r2SCAN+rVV10 gives C₂₆H₂₂N₂O₁₀S₂ [P-1, no. 2] a hole band mass in a direction inclined at 10° to [100] of 4.1 mₑ and a valence-band hole effective mass at an angle of 17° to the reciprocal axis c* of 5.9 mₑ.
r2SCAN predicts that BaPr₂CoS₅ [I4/mcm, no. 140] has an ab-plane hole mass of 1.8 mₑ and a hole effective mass along the c axis of 1.8 mₑ.
r2SCAN predicts that LiY₂OsO₆ [P2₁/c, no. 14] has a valence-band hole effective mass at an angle of 2° to the reciprocal axis c* of 2.2 mₑ, a b-axis hole mass m_h,b of 3.6 mₑ and a hole band mass in a direction inclined at 2° to [100] of 4.4 mₑ.
r2SCAN gives chalcopyrite silver aluminum disulfide [I-42d, no. 122] an ab-plane hole mass of 1.9 mₑ and a hole effective mass along the c axis of 3.5 mₑ.
r2SCAN predicts that magnesium aluminium oxide (MgAl₂O₄) [R3m, no. 160] has an ab-plane hole mass of 4.7 mₑ.
r2SCAN+rVV10 gives BeIBr [Ima2] a hole effective mass along a of 1.5 mₑ, a b-axis hole mass m_h,b of 3.8 mₑ and a hole effective mass along the c axis of 7.1 mₑ.
r2SCAN+rVV10 gives Ta₃SeIBr₆ [P3m1, no. 156] an ab-plane hole mass of 6.4 mₑ and a hole effective mass along the c axis of 6.2 mₑ.
r2SCAN+rVV10 predicts that Na2CeGeTe4 [P2/m] has a b-axis hole mass m_h,b of 0.42 mₑ, an effective hole mass 14° away from the [101] direction of 0.95 mₑ and an effective hole mass 14° away from the [10−1] direction of 3.4 mₑ.
r2SCAN predicts that scandium orthoniobate (ScNbO₄) [C2/c, no. 15] has a m_h* (16° from a*) of 1.6 mₑ, an effective mass of holes at 16° to the c-axis of 3.1 mₑ and a b-axis hole mass m_h,b of 17 mₑ.
r2SCAN gives beryllium monoxide (BeO) [I4/m, no. 87] an ab-plane hole mass of 3.7 mₑ and a hole effective mass along the c axis of 0.79 mₑ.
r2SCAN predicts that RbZn₄As₂P [P4/mmm, no. 123] has an ab-plane hole mass of 0.35 mₑ and a hole effective mass along the c axis of 14 mₑ.
r2SCAN+rVV10 gives Cs2Pb2Cl5F [Amm2] a hole effective mass along a of 0.23 mₑ, a hole effective mass along the c axis of 0.31 mₑ and a b-axis hole mass m_h,b of 0.66 mₑ.
r2SCAN+rVV10 gives strontium selenogallate (SrGa₂Se₄) [I422, no. 97] an ab-plane hole mass of 0.71 mₑ and a hole effective mass along the c axis of 1.1 mₑ.
r2SCAN+rVV10 gives C₁₃H₁₉ClGeN₂ [P-1, no. 2] an effective hole mass 23° away from the [10−1] direction of 3.1 mₑ, an effective hole mass 4° away from the [101] direction of 4.4 mₑ and a hole effective mass at 3° from the normal to the ac plane of 42 mₑ.
r2SCAN+U predicts that BaCoF5 [C2/m] has an effective hole mass 25° away from the [101] direction of 5.5 mₑ, an effective hole mass 2° away from the [10−1] direction of 34 mₑ and a b-axis hole mass m_h,b of 39 mₑ.
r2SCAN+rVV10 predicts that KIn₂AcBr₆ [R3, no. 146] has an ab-plane hole mass of 2.2 mₑ and a hole effective mass along the c axis of 25 mₑ.
r2SCAN gives K3VO(CO3)(O2)2 [Cm] an effective mass of holes at 8° to the c-axis of 20 mₑ and a b-axis hole mass m_h,b of 41 mₑ.
r2SCAN+rVV10 gives CrPSe₃S [C2/m, no. 12] a b-axis hole mass m_h,b of 0.61 mₑ, a m_h* normal to the bc plane of 1.1 mₑ and a hole effective mass along the c axis of 30 mₑ.
r2SCAN+rVV10 gives NaZnCl₃ [C2/c, no. 15] a hole effective mass along a of 5.2 mₑ, a b-axis hole mass m_h,b of 12 mₑ and a hole effective mass m_h* normal to the (001) plane of 24 mₑ.
r2SCAN+rVV10 predicts that CsRbSiOSeS [C2/m] has an effective hole mass 10° away from the [10−1] direction of 6.4 mₑ, an effective hole mass 17° away from the [101] direction of 8.2 mₑ and a b-axis hole mass m_h,b of 8.3 mₑ.
r2SCAN+rVV10 predicts that KTl₂InCl₆ [R-3, no. 148] has an ab-plane hole mass of 2.4 mₑ and a hole effective mass along the c axis of 3.4 mₑ.
r2SCAN predicts that Li₂BaV₂O₇ [R32, no. 155] has an ab-plane hole mass of 9.3 mₑ and a hole effective mass along the c axis of 5.8 mₑ.
r2SCAN+rVV10 predicts that Tl₂Tb₂HfSe₆ [C2/m, no. 12] has a hole effective mass m_h* normal to the (001) plane of 0.23 mₑ, a b-axis hole mass m_h,b of 0.70 mₑ and a hole effective mass along a of 0.95 mₑ.
r2SCAN predicts that RbAsH₂ [Pmmn, no. 59] has a b-axis hole mass m_h,b of 0.35 mₑ, a hole effective mass along the c axis of 1.6 mₑ and a hole effective mass along a of 1.9 mₑ.